Computed values

## hexagonal PtCu [P63/mmc]
MACE-MPA-0 (machine-learned potential) results
conventional cell volume (4 atoms): 55.94 Å³

## rocksalt aluminium phosphide
r2SCAN results
conventional cell volume: 128.6 Å³
number of atoms in the cell: 8
volume per atom: 16.07 Å³

## rhombohedral W2Co3Ni3 [R32]
MACE-MPA-0 (machine-learned potential) results
conventional cell volume (hexagonal axes): 289.4 Å³
number of atoms in the cell: 24

## rhombohedral GaAl5N6 [R3]
SevenNet-l3i5 (machine-learned potential) results
conventional cell volume (hexagonal axes, 36 atoms): 388.8 Å³